Crystal & Space group & Case & Theory & Remark & Result & observed \\
\hline
YbVO4 & I41/amd & - & DFT-r2SCAN & - & D$_{calc}$ 6.20 g/cc; ΔE vs. competing phases -185 meV per atom; cohesive energy per atom 6.09 eV/atom & - \\
magnetoplumbite-type CaAl$_{12}$O$_{19}$ & - & - & DFT-r2SCAN & - & D$_{calc}$ 3.80 g/cc & density = 3.79 g/cm³ (hibonite, magnetoplumbite type, theoretical density) \\
amorphous Hf$_{0.61}$Ta$_{0.31}$Ba$_{0.08}$O$_{2.08}$ & - & - & r²SCAN+rVV10 & a learned potential made the glass & material density 8.64 g/cc & - \\
trigonal Ti$_6$NiSb$_6$ & P31m, #157 & nonmagnetic calculation & DFT-r2SCAN & - & D$_{calc}$ 6.63 g/cc; cohesive energy per atom 4.25 eV/atom; density of states at the Fermi level 0.636 per eV per atom & - \\
tetragonal TaMo & P4/nmm, #129 & - & DFT-r2SCAN & - & D$_{calc}$ 13.77 g/cc; ΔE vs. competing phases 59 meV per atom; cohesive energy per atom 6.93 eV/atom; density of states at the Fermi level 0.57 per eV per atom & - \\
rhombohedral CdGa$_4$As$_4$Te & R3m, #160 & - & DFT-r2SCAN & - & D$_{calc}$ 5.475 g/cc; nearest-neighbor distance averaged over all atoms 2.498 angstrom; unit-cell parameter a 4.084 angstrom; unit-cell parameter c 51.56 angstrom; mean As-site bond distance (CN = 4) 2.486 angstrom & - \\
Zn2OS & P21 & - & r²SCAN+rVV10 & - & D$_{calc}$ 4.82 g/cc; ΔE vs. competing phases 45 meV per atom; cohesive energy per atom 3.60 eV/atom & - \\
amorphous Si$_{0.68}$Ba$_{0.16}$Al$_{0.1}$P$_{0.06}$O$_{1.82}$ & - & - & r²SCAN+rVV10 & a learned potential made the glass & material density 2.96 g/cc & - \\
Ca7Cu16NiO32 & C2 & - & r²SCAN+U & - & D$_{calc}$ 5.15 g/cc; ΔE vs. competing phases 22 meV per atom & - \\
BaCo10As6 & Pnma & - & DFT-r2SCAN & - & D$_{calc}$ 7.83 g/cc; ΔE vs. competing phases 60 meV per atom; cohesive energy per atom 4.14 eV/atom; density of states at the Fermi level 0.46 per eV per atom & - \\
HgAu2SnSe4 & I-4 & - & r²SCAN+rVV10 & - & D$_{calc}$ 7.80 g/cc; ΔE vs. competing phases 129 meV per atom; cohesive energy per atom 2.92 eV/atom; density of states at the Fermi level 0.02 per eV per atom & - \\
tetragonal Cu$_9$In$_{11}$Se$_{20}$ & I$\bar{4}$, #82 & - & DFT-r2SCAN & - & D$_{calc}$ 5.58 g/cc; ΔE vs. competing phases 44 meV per atom; cohesive energy per atom 3.33 eV/atom & - \\
Fe$_{0.66}$Co$_{0.2}$Y$_{0.14}$ glass & - & - & DFT-r2SCAN & a learned potential made the glass & material density 7.054 g/cc; energy of formation from the elements 0.080 eV/atom & - \\
triclinic Ag$_2$W$_2$O$_7$ & P$\bar{1}$, #2 & - & DFT-r2SCAN & - & D$_{calc}$ 7.68 g/cc; ΔE vs. competing phases -7 meV per atom; cohesive energy per atom 5.52 eV/atom & - \\
amorphous Ge$_{0.44}$S$_{0.36}$Sb$_{0.2}$ & - & - & r²SCAN+rVV10 & a learned potential made the glass & material density 4.43 g/cc & - \\
NbTe5 & Cmcm & - & vdW-DF3-opt2 & - & D$_{calc}$ 6.58 g/cc; ΔE vs. competing phases 65 meV per atom; density of states at the Fermi level 0.53 per eV per atom & - \\
amorphous Hf55Lu40Si5 oxynitride with 50% N & - & - & r²SCAN+rVV10 & a learned potential made the glass & material density 9.51 g/cc & - \\
In3VO7 & R3m & - & DFT-r2SCAN & - & D$_{calc}$ 5.19 g/cc; ΔE vs. competing phases 63 meV per atom; cohesive energy per atom 4.91 eV/atom & - \\
amorphous aluminum yttrium silicon oxynitride (Y/(Al+Y+Si) = 0.27, Si/(Al+Y+Si) = 0.08, N/(N+O) = 0.11) & - & - & r²SCAN+rVV10 & a learned potential made the glass & material density 3.726 g/cc; E-modulus 135.683 GPa; average coordination number of the cations 4.877; mean bond length 1.981 angstrom; energy of formation from the elements -3.152 eV/atom & - \\
orthorhombic CeYbSe$_3$ & Cmcm, #63 & - & r²SCAN+rVV10 & - & D$_{calc}$ 6.99 g/cc; ΔE vs. competing phases 11 meV per atom; cohesive energy per atom 5.02 eV/atom; density of states at the Fermi level 1.57 per eV per atom & - \\
C2H5CuINS & P31c & - & r²SCAN+rVV10 & - & D$_{calc}$ 2.82 g/cc & - \\
orthorhombic Au$_6$PbBi & Pmm2, #25 & - & DFT-PBEsol & - & D$_{calc}$ 16.29 g/cc; nearest-neighbor distance averaged over all atoms 2.863 angstrom; unit-cell parameter a 4.581 angstrom; b-axis lattice constant 5.780 angstrom; unit-cell parameter c 6.153 angstrom; mean Pb-site bond distance (CN = 12) 3.200 angstrom & - \\
GdRuO4 & C2/c & - & DFT-r2SCAN & - & D$_{calc}$ 7.27 g/cc; ΔE vs. competing phases 52 meV per atom; cohesive energy per atom 5.81 eV/atom & - \\
cubic Ne & Im$\bar{3}$m, #229 & - & HSE06+D3 & doubtful: two programs disagree under rVV10 & D$_{calc}$ 1.848 g/cc; nearest-neighbor distance averaged over all atoms 2.866 angstrom; unit-cell parameter a 3.310 angstrom; mean Ne-site bond distance (CN = 8) 2.866 angstrom & Ne (fcc, Fm-3m): density = 1.51 g/cm³ (4 K) \\
(CO2)(BF3)2 & P-1 & - & r²SCAN+rVV10 & - & D$_{calc}$ 2.10 g/cc; ΔE vs. competing phases 10 meV per atom; cohesive energy per atom 5.37 eV/atom & - \\
amorphous Ge30In19Te36S15 & - & - & r²SCAN+rVV10 & a learned potential made the glass & material density 5.349 g/cc; E-modulus 30.334 GPa; average coordination number 3.263; mean bond length 2.718 angstrom; energy of formation from the elements -0.157 eV/atom & - \\
orthorhombic NaLi$_2$As & Pnma, #62 & - & DFT-r2SCAN & - & D$_{calc}$ 2.37 g/cc; cohesive energy per atom 2.47 eV/atom & - \\
TmAuW2O8 & Pmmn & no spin & DFT-HSE06 & - & D$_{calc}$ 6.54 g/cc & - \\
Sr2MnPtO6 & I4/m & - & r²SCAN+U & - & D$_{calc}$ 7.31 g/cc & - \\
SnSi & F-43m & - & DFT-r2SCAN & - & D$_{calc}$ 4.48 g/cc; cohesive energy per atom 3.81 eV/atom & - \\
amorphous Al$_{0.74}$B$_{0.12}$Ti$_{0.09}$Ca$_{0.05}$O$_{1.52}$ & - & - & r²SCAN+rVV10 & a learned potential made the glass & material density 3.075 g/cc; E-modulus 125.983 GPa; average coordination number of the cations 4.561; mean bond length 1.829 angstrom; energy of formation from the elements -3.146 eV/atom & - \\
amorphous Sn$_{0.77}$Zn$_{0.13}$Mg$_{0.1}$O$_{1.77}$ & - & - & r²SCAN+rVV10 & a learned potential made the glass & material density 6.210 g/cc; E-modulus 116.211 GPa; average coordination number of the cations 5.601; mean bond length 2.057 angstrom; energy of formation from the elements -1.810 eV/atom & - \\